First-principles data

crystal	symmetry	method	remark	result
Cs3Na3As2	P3m1, #156	GGA-PBEsol	-	unit cell volume (8 atoms) 302.2 Å³
Nb4Zr2C3	C2/m	r²SCAN	-	volume of the conventional unit cell (Z = 2) 270.3 Å³
YGa4AlN6	P3m1	GGA-PBEsol	-	unit cell volume (12 atoms) 146.2 Å³; volume per atom 12.19 Å³
K2InGaO4	I-4	r²SCAN	-	cell volume V 263.2 Å³; number of formula units Z 2
Mo2RuB2	P4/mbm, #127	LDA	-	volume of the conventional unit cell (10 atoms) 106.7 Å³; volume per atom 10.67 Å³
HfMoSi2	Pmm2, #25	SCAN	-	cell volume 63.15 Å³; number of formula units Z 1
RbCdScN2	P-4m2	GGA-PBE	-	cell volume V (Z = 1) 109.2 Å³
Mn3PdN antiperovskite	-	r²SCAN	-	conventional cell volume (Z = 1) 63.00 Å³
VWRh2	P4/mmm, #123	r²SCAN	-	unit-cell volume (Z = 1) 56.04 Å³
Sr2ZrTiO6	P4mm, #99	MACE-MPA-0 (machine-learned potential)	-	unit-cell volume 137.7 Å³; number of atoms in the cell 10
Ag4BiSb3O4S4	I4mm, #107	r2SCAN+D3(BJ)	-	unit cell volume (32 atoms) 538.3 Å³
CdMnGeO4	Imma, #74	GGA-PBEsol	-	cell volume (Z = 4) 333.9 Å³
Mn4SiGe3	R3, #146	PET-OMat-S (machine-learned potential)	-	unit cell volume (hexagonal axes, 24 atoms) 316.0 Å³
B33 HfPt	Cmcm	BLYP	-	unit cell volume 158.8 Å³; number of formula units Z 4
K2NaAlBi2	Ibam, #72	r2SCAN+rVV10	-	volume of the conventional unit cell (24 atoms) 806.9 Å³
Sr4Ir2CdIn3	Cm, #8	r²SCAN	-	conventional cell volume 576.9 Å³; number of atoms in the cell 20; volume per atom 28.85 Å³
Y3Sn2Si	C2/m, #12	r²SCAN	-	conventional cell volume 613.7 Å³; number of formula units Z 4
MnRuIr2	I4/mmm, #139	r²SCAN	-	unit cell volume (Z = 2) 110.2 Å³
Pt7Sn3Se12	P3m1	HSE	-	unit cell volume 541.9 Å³; number of formula units Z 1
KMg2Cd2As3	R-3m, #166	TM	-	unit-cell volume (hexagonal axes, Z = 3) 596.7 Å³
Cd6S5Se	R3m, #160	r²SCAN	-	unit cell volume (hexagonal axes) 933.9 Å³; number of formula units Z 3
layered perovskite rubidium tetrafluoromanganate(II)	-	HSE12	not the ground state	cell volume V 251.4 Å³; number of atoms in the cell 14; volume per atom 17.96 Å³
NbW9	P4/mmm, #123	r²SCAN	-	volume of the conventional unit cell 321.4 Å³; number of formula units Z 2
CoNi3Ge8	P4/mmm, #123	LDA	-	volume of the unit cell 175.6 Å³; number of atoms in the cell 12